{"formula": "AgCo4Ti3", "sg": "No. 12", "xc": "LDA", "density of states within about 0.4 eV of the Fermi energy [states/eV per atom]": 0.806}
{"formula": "YMg15", "sg": "No. 187", "xc": "r2SCAN", "density of states within about 0.4 eV of the Fermi energy [states/eV per atom]": 0.454}
{"formula": "TiMo2Ge6", "sg": "C222", "case": "neutral Ti-on-Ge antisite (next to 5 Ge, 2 Mo and 3 Ti), 36-atom cell", "xc": "LDA", "density of states within about 0.4 eV of the Fermi energy [states/eV per atom]": 0.411}
{"formula": "SnIn4Mg7", "sg": "No. 164", "case": "neutral vacancy on the Mg sublattice (VMg) (site 4 of 4), supercell size: 48 atoms", "xc": "r2SCAN+D3(BJ)", "density of states within about 0.4 eV of the Fermi energy [states/eV per atom]": 0.340}
{"formula": "ordered Mg0.25Hg0.75Se", "sg": "No. 221", "xc": "PBEsol", "density of states within about 0.4 eV of the Fermi energy [states/eV per atom]": 0.352, "maximum zone-centre phonon frequency ω_max of the modelled cell [1/cm]": 169.0}
{"formula": "ordered Al3.5In0.5BN2As3", "sg": "No. 6", "xc": "PBEsol", "density of states within about 0.4 eV of the Fermi energy [states/eV per atom]": 0.194}
{"formula": "low-temperature orthorhombic lanthanum cuprate", "case": "S dopant on an O site (SO) (6-fold site), 1 out of 16", "xc": "HSE06", "density of states within about 0.4 eV of the Fermi energy [states/eV per atom]": 0.098}
{"formula": "Hf4BN2", "sg": "No. 63", "case": "O dopant on a N site (ON), 1 out of 12", "xc": "BEEF-vdW", "density of states within about 0.4 eV of the Fermi energy [states/eV per atom]": 0.367}
{"formula": "BiAg8Ca2Sb", "sg": "No. 115", "case": "+2.25% shear deformation between [100] and [001]", "xc": "LDA", "density of states within about 0.4 eV of the Fermi energy [states/eV per atom]": 0.340}
{"formula": "In5Ba3", "sg": "No. 194", "case": "neutral vacancy on the Ba sublattice (VBa) (14-fold site), supercell size: 32 atoms", "xc": "HISS", "density of states within about 0.4 eV of the Fermi energy [states/eV per atom]": 0.436}
{"formula": "NiCuO2", "sg": "No. 47", "case": "uniaxial ε_[010] = +1%, ε_⊥ = 0", "xc": "HISS", "density of states within about 0.4 eV of the Fermi energy [states/eV per atom]": 0.206}
{"formula": "Pd9Zr2Ge", "sg": "No. 123", "xc": "HSE06", "density of states within about 0.4 eV of the Fermi energy [states/eV per atom]": 0.164}